At the r2SCAN meta-GGA level, Mg3Cu4Al2 (space group C2/m) shows a CIE L* of 86, a CIE a* of 6, a yellowness (b*) of 11 and a chroma in the CIE L*a*b* colour space of 13.
According to r2SCAN meta-GGA, Y4Cu3O4S4 (space group I-42m) has a CIE L* of 46, a CIE a* of 5, a yellowness (b*) of -6 and a chroma in the CIE L*a*b* colour space of 8.
At the r2SCAN meta-GGA level, PtCo2 (space group Cmcm) shows a CIE L* of 86, a CIE a* of 0.00, a yellowness (b*) of 1 and a chroma in the CIE L*a*b* colour space of 2.
According to r2SCAN+rVV10, Bi2AuSe (space group R-3m) has a CIE L* of 90, a CIE a* of -3, a yellowness (b*) of -1 and a chroma in the CIE L*a*b* colour space of 4.
According to r2SCAN meta-GGA, PtPdNiMn (space group Pmmm) has a CIE L* of 81, a CIE a* of -3, a yellowness (b*) of -3 and a chroma in the CIE L*a*b* colour space of 4.
At the r2SCAN meta-GGA level, Al3PtNi2Zr3 (space group P-62m) shows a CIE L* of 78, a CIE a* of 0.00, a yellowness (b*) of 1 and a chroma in the CIE L*a*b* colour space of 1.
At the r2SCAN meta-GGA level, Rh2Ni3Fe3 (space group Pmmm) shows a CIE L* of 84, a CIE a* of -1, a yellowness (b*) of 2 and a chroma in the CIE L*a*b* colour space of 2.
According to r2SCAN meta-GGA, Sn2Zn2Au3 (space group C2/m) has a CIE L* of 87, a CIE a* of 3, a yellowness (b*) of 0.00 and a chroma in the CIE L*a*b* colour space of 3.
According to r2SCAN meta-GGA, Sn2AuNiLa (space group P4/nmm) has a CIE L* of 76, a CIE a* of -1, a yellowness (b*) of 7 and a chroma in the CIE L*a*b* colour space of 7.
At the r2SCAN meta-GGA level, Hf2CrIr (space group Fm-3m) shows a CIE L* of 77, a CIE a* of -1, a yellowness (b*) of 1 and a chroma in the CIE L*a*b* colour space of 2.
According to r2SCAN meta-GGA, Mg23La6 (space group Fm-3m) has a CIE L* of 86, a CIE a* of 1, a yellowness (b*) of 5 and a chroma in the CIE L*a*b* colour space of 5.
At the r2SCAN meta-GGA level, TaZrSi (space group Pnma) shows a CIE L* of 76, a CIE a* of 0.00, a yellowness (b*) of 4 and a chroma in the CIE L*a*b* colour space of 4.
According to r2SCAN meta-GGA, Pd2Mg9Y3 (space group Immm) has a CIE L* of 81, a CIE a* of 5, a yellowness (b*) of 3 and a chroma in the CIE L*a*b* colour space of 6.
At the r2SCAN meta-GGA level, TiNbCrMn (space group F-43m) shows a CIE L* of 79, a CIE a* of 0.00, a yellowness (b*) of 0.00 and a chroma in the CIE L*a*b* colour space of 1.
At the r2SCAN meta-GGA level, CaAgSi (space group Imm2) shows a CIE L* of 74, a CIE a* of -3, a yellowness (b*) of -6 and a chroma in the CIE L*a*b* colour space of 6.
According to r2SCAN meta-GGA, PtIr2Sc4 (space group R-3m) has a CIE L* of 81, a CIE a* of -4, a yellowness (b*) of 16 and a chroma in the CIE L*a*b* colour space of 16.